When BN (space group P42/mnm) is calculated with SevenNet-l3i5 (machine-learned potential), the unit cell volume is 49.88 Å³, the number of formula units Z is 4 and the volume per atom is 6.235 Å³.
We ran DFT-r2SCAN on AlZnCo2Ru2Ti2 (space group P-4m2) and found that its unit cell volume (8 atoms) is 103.7 Å³.
When InCu2 (space group Cmcm) is calculated with DFT-PBEsol, the unit-cell volume (12 atoms) is 176.5 Å³.
When Pb4SSe3 (space group P4/mmm) is calculated with GFN1-xTB (tight binding), the volume of the conventional unit cell is 202.2 Å³, the number of formula units Z is 1 and the volume per atom is 25.28 Å³.